DFT results

Compound  Symmetry  System  measured  Functional  Result
BaB2S4  R-3c  -  -  r²SCAN+rVV10  vibrational Helmholtz free energy at 50 K 63 meV/atom; vibrational Helmholtz free energy at 100 K 58 meV/atom; vibrational Helmholtz free energy at 200 K 42 meV/atom; vibrational Helmholtz free energy at 298 K 17 meV/atom; vibrational Helmholtz free energy at 600 K -94 meV/atom; vibrational Helmholtz free energy at 1000 K -297 meV/atom
CaB2S4  Cccm  -  -  PBE0  theoretical largest gap near E_F 4.022 eV; theoretical E_LUMO − E_HOMO 4.022 eV
Ca2AgAu3Ge4  P-4m2  -  -  r²SCAN  intraband plasma frequency 5.08 eV; Fermi-surface rms average of v_F 7.97 ×10⁵ m/s; figure of merit ρ_0λ 15.7 ×10⁻¹⁶ Ω m²; minimum plasma energy ħω_p 4.77 eV; plasma frequency along the direction where it is highest 5.22 eV; ρλ product along the best axis 14.4 ×10⁻¹⁶ Ω m²
Ca3CdZnAs2S2  P2/m  -  -  HSE06  theoretical bandgap energy 1.67 eV
willemite-type Zn2GeO4  -  -  a = 14.233, c = 9.526 Å (undoped, XRD Rietveld refinement)  MS2  a 14.259 Å; length of lattice vector c 9.516 Å
Ta(110) on AlF3(10−10) (rhombohedral trifluoride structure)  -  -  -  r²SCAN+rVV10  equilibrium interface separation d_eq 1.90 Å
Zn5Al2S8  I-4m2  -  -  r²SCAN  vibrational Helmholtz free energy at 50 K 44 meV/atom; vibrational Helmholtz free energy at 100 K 41 meV/atom; vibrational Helmholtz free energy at 200 K 27 meV/atom; vibrational Helmholtz free energy at 298 K 3 meV/atom; vibrational Helmholtz free energy at 600 K -110 meV/atom; vibrational Helmholtz free energy at 1000 K -318 meV/atom
TaS2  -  freestanding sheet, 2L, θ = 180°, S atop S  -  LDA (VWN)  D(E) averaged from about 0.2 eV below to about 0.2 eV above E_F 0.792 states/eV per atom
RuSiP3O11  R-3c  -  -  r²SCAN  1D u_rms(Ru) at 0 K 0.032 Å; 1D u_rms(Si) at 0 K 0.042 Å; 1D u_rms(P) at 0 K 0.040 Å; 1D u_rms(O) at 0 K 0.058 Å
tetragonal yttrium disilicide (001)/molybdenum phosphide (0001), fit 3  -  -  -  r²SCAN+rVV10  interfacial work of separation 4.32 J/m^2; d_min (film–substrate) 2.38 Å; interfacial contact potential 0.334 eV
Cr3Si-type Nb3Pt  -  -  -  r²SCAN  intraband plasma frequency 2.72 eV; Fermi-surface rms average of v_F 1.84 ×10⁵ m/s; figure of merit ρ_0λ 13.8 ×10⁻¹⁶ Ω m²
Ag3TaSSe3  R3m  -  -  PET-OMat-S (machine-learned potential)  atomic volume 30.2 Å³/atom
Ru11Rh3  P3m1  -  -  HSE06  D(E) averaged from about 0.4 eV below to about 0.4 eV above E_F 0.708 states/eV per atom; Voigt–Reuss–Hill shear modulus 182.2 GPa; Hill-averaged Young's modulus 465.5 GPa; single-crystal elastic constant C11 616.4 GPa; single-crystal elastic constant C12 229.3 GPa; single-crystal elastic constant C13 190.2 GPa
Li5Mn2CrO8  C2/m  -  -  r²SCAN+U  magnetic moment per atom 0.00 μB per atom
silver (001) on ditantalum silicide (101)  -  -  -  r²SCAN+rVV10  interfacial work of separation 2.49 J/m^2; work of adhesion (capped at twice the metal surface energy) 2.49 J/m^2; contact angle θ 23 °; equilibrium interface separation d_eq 2.01 Å
Ca2PtZn3Ge4  P-4m2  -  -  r²SCAN  N(E_F) including spin-orbit coupling 0.34 per eV per atom
EuDyCuS3  Pnma  -  -  r²SCAN shifted to the HSE06 gap  long-wavelength limit of the optical refractive index n_∞ 2.65; ε_∞ 7.04; index of refraction n for 589 nm light 2.45; Δn (long-wavelength limit) 0.254; optical anisotropy Δn (589 nm) 0.351; direct optical absorption onset E_onset at 1 μm⁻¹ 1.51 eV
TiPt6Ga  P4/mmm  -  -  r²SCAN  second-order elastic constant C11 346 GPa; second-order elastic constant C12 196 GPa; second-order elastic constant C13 198 GPa; second-order elastic constant C33 338 GPa; second-order elastic constant C44 101 GPa; second-order elastic constant C66 114 GPa
YBrClI  P-1  -  -  r²SCAN  atomic volume 32.7 Å³/atom
MgBeMn2Te4  Cm  uniaxial [010] strain of +1.5%  -  PBEsol  highest spin moment of any atom 4.122 μB; strain energy per atom 0.768 meV/atom; applied uniaxial stress (σ > 0 for tension) 0.575 GPa
Ti8CN7  Fm-3m  -  -  r²SCAN  G 205 GPa; Young's modulus of elasticity 498 GPa
KCu4AsS4  P2_1  Mg_Cu defect, 2a site at x = 0.42, y = 0.12, z = 0.87, growth conditions giving the lowest defect formation energy  -  r²SCAN with HSE06 band edges  defect formation energy at the valence band maximum (q = +1) -0.06 eV; defect formation energy at the valence band maximum (q = -1) 3.04 eV
IrCuIn4  I4/mcm  -  -  r²SCAN  ε_2 at 0.5 eV excluding the intraband (Drude) term 99; ε_2 at 0.75 eV excluding the intraband (Drude) term 59; ε_2 at 1 eV excluding the intraband (Drude) term 34; ε_2 at 1.25 eV excluding the intraband (Drude) term 26; ε_2 at 1.5 eV excluding the intraband (Drude) term 18; ε_2 at 2 eV excluding the intraband (Drude) term 13
Pd3Bi2As  Cmc2_1  -  -  r²SCAN  As 4s PDOS per atom integrated over occupied states 1.7; barycentre of the filled part of the As 4s band referenced to the Fermi energy -11.59 eV; As 4p PDOS per atom integrated over occupied states 3.5; barycentre of the filled part of the As 4p band referenced to the Fermi energy -4.24 eV
Sr2HfS4  Pbam  -1% uniaxial strain along [010]  -  HSE06  theoretical bandgap energy 2.39 eV
YPd2Sn  Fm-3m  at 7.5 GPa  -  PET-OMAD-S (machine-learned potential)  wavenumber of the lowest-lying optical phonon at the Brillouin zone centre (negative if imaginary) 89.46 cm-1
Na5NbS4Cl2  Amm2  -  -  r²SCAN+rVV10  b-axis hole mass m_h,b 0.55 mₑ; hole effective mass along the c axis 3.4 mₑ; m*_h,a 38 mₑ
KRbSr2Bi2  P4mm  -  -  MACE-MPA-0 (machine-learned potential)  atomic volume 45.8 Å³/atom
Ag5SiO4  Pnnm  -  -  r²SCAN  energy spacing of the two uppermost valence bands 0.05 eV
InAm2SbO7  Imma  -  -  r²SCAN  electron mass parallel to the b-axis 4.6 mₑ; electron effective mass along the c axis 7.5 mₑ; m_e*[100] 11 mₑ
CaGaF5  C2/c  -  -  r²SCAN  second-order elastic constant C44 40.8 GPa; second-order elastic constant C55 61.1 GPa; second-order elastic constant C66 20.2 GPa; second-order elastic constant C15 58.9 GPa; second-order elastic constant C25 -20.1 GPa; second-order elastic constant C35 -22.6 GPa
Pd4InSi  Pnma  -  -  r²SCAN  Pd 4d PDOS per atom integrated over occupied states 9.3; barycentre of the filled part of the Pd 4d band referenced to the Fermi energy -3.12 eV; In 5s PDOS per atom integrated over occupied states 1.1; barycentre of the filled part of the In 5s band referenced to the Fermi energy -6.07 eV; In 5p PDOS per atom integrated over occupied states 2.0; barycentre of the filled part of the In 5p band referenced to the Fermi energy -3.17 eV